Task: estimate the DFT-r2SCAN result for catangasite (Ca3Ga3O14Si2Ta).
Answer: cell volume 285.0 Å³ and number of formula units Z 1

Q: What does DFT-PBE give for gallium germanide (Ga3Ge) (C2/m)?
A: The conventional cell volume is 309.2 Å³ and the number of atoms in the cell is 16.

Task: estimate the WC result for MgC2 (I4/mmm).
Answer: cell volume V (Z = 2) 71.98 Å³ and volume per atom 12.00 Å³

Q: What does DFT-PBEsol give for Al4Ge3SiY4 (Amm2)?
A: The unit-cell volume is 472.1 Å³ and the number of formula units Z is 2.